Calculated properties

r2SCAN meta-GGA run on rhombohedral MgScHfTiO6 in R3, No. 146 finished: volume of the conventional unit cell (hexagonal axes) = 340.2 Å³, number of formula units Z = 3
PET-MAD-S 1.6 (machine-learned potential) run on tetragonal In5PAs4 in I-4m2, No. 119 finished: volume of the conventional unit cell = 557.1 Å³, number of formula units Z = 2
r2SCAN meta-GGA run on triclinic ordered BaAl1.5Ga0.5O4 in P1, No. 1 finished: volume of the conventional unit cell (14 atoms) = 211.0 Å³
DFT (PBEsol) run on orthorhombic SnWO5 in Pmn21, No. 31 finished: volume of the conventional unit cell = 197.1 Å³, number of formula units Z = 2, volume per atom = 14.08 Å³
DFT (PBEsol) run on orthorhombic Rb2GeClI2Br in Immm, No. 71 finished: volume of the conventional unit cell (14 atoms) = 511.1 Å³, volume per atom = 36.50 Å³
r2SCAN meta-GGA run on orthorhombic Hf2Pt3Ni3 in Pmmm, No. 47 finished: volume of the conventional unit cell (Z = 1) = 115.4 Å³
PET-MAD-S 1.6 (machine-learned potential) run on monoclinic Cu2GeSTeSe in P21, No. 4 finished: volume of the conventional unit cell (12 atoms) = 265.1 Å³
vdW-DF run on tetragonal Rb2Mg2SbBi in P4mm, No. 99 finished: volume of the conventional unit cell = 222.6 Å³, number of formula units Z = 1, volume per atom = 37.11 Å³
SevenNet-0 (machine-learned potential) run on orthorhombic titanium orthosilicate in Cmmm, No. 65 finished: volume of the conventional unit cell (Z = 2) = 111.9 Å³, volume per atom = 9.324 Å³
r2SCAN+rVV10 run on rhombohedral RbScTeS in R-3m, No. 166 finished: volume of the conventional unit cell (hexagonal axes) = 685.7 Å³, number of atoms in the cell = 24
r2SCAN meta-GGA run on monoclinic RhBi2 in P21/c, No. 14 finished: volume of the conventional unit cell = 297.5 Å³, number of formula units Z = 4
r2SCAN meta-GGA run on tetragonal Ra2ScO3F in I4mm, No. 107 finished: volume of the conventional unit cell (14 atoms) = 247.4 Å³